Computed values

MoIn$_{2}$O$_{6}$ (space group I$\bar{4}$2m, no. 121) by r2SCAN => unit cell volume (18 atoms) 232.8 Å³
AuBa (space group Pnma, no. 62) by r2SCAN => unit cell volume (Z = 4) 267.4 Å³, volume per atom 33.43 Å³
Ag2ZnSiS2Te2 (space group C2) by r2SCAN => unit cell volume (Z = 2) 396.6 Å³
GaCuK$_{2}$As$_{2}$ (space group P4$_{2}$/m, no. 84) by r2SCAN+rVV10 => unit cell volume 321.6 Å³, number of formula units Z 2
zircon-type holmium orthovanadate by BEEF-vdW => unit cell volume (24 atoms) 326.9 Å³
SrYPtGa (space group Amm2) by LDA => unit cell volume 193.0 Å³, number of atoms in the cell 8, volume per atom 24.13 Å³
ordered SrCaSi$_{0.5}$Ge$_{0.5}$O$_{4}$ (space group C2, no. 5) by HSE06 => unit cell volume (28 atoms) 405.3 Å³
ThPt2B2C (space group I4/mmm) by r2SCAN => unit cell volume (Z = 2) 159.8 Å³